DFT results

Ni<sub>2</sub>MnPt<sub>6</sub>Fe<sub>3</sub> [C2/m, monoclinic] by DFT (PBEsol) (remark: not the ground state) => crystal density 15.64 g/cc, mean nearest-neighbor separation 2.621 angstrom, cell parameter a 7.644 angstrom, lattice constant b 7.320 angstrom, unit-cell parameter c 6.052 angstrom, conventional unit cell angle β 108.7 deg
TaV3Mn4 [Pmmm] by DFT (r2SCAN) => crystal density 8.45 g/cc
amorphous (B<sub>2</sub>O<sub>3</sub>)<sub>0.543</sub>(Al<sub>2</sub>O<sub>3</sub>)<sub>0.181</sub>(ZnO)<sub>0.276</sub> by r²SCAN+rVV10 (remark: a learned potential made the glass) => mass per unit volume 2.743 g/cc, elastic modulus (E) 64.7 GPa, avg. CN of cations 3.63, average distance between bonded atoms 1.612 angstrom, formation energy relative to the pure elements -2.53 eV per atom
Pb<sub>3</sub>HgS<sub>3</sub>Se [Pmmm, orthorhombic] by DFT (r2SCAN) => crystal density 7.952 g/cc, mean nearest-neighbor separation 2.889 angstrom, cell parameter a 4.163 angstrom, lattice constant b 5.984 angstrom, unit-cell parameter c 8.361 angstrom, avg. NN distance at the Hg site (6 neighbors) 2.890 angstrom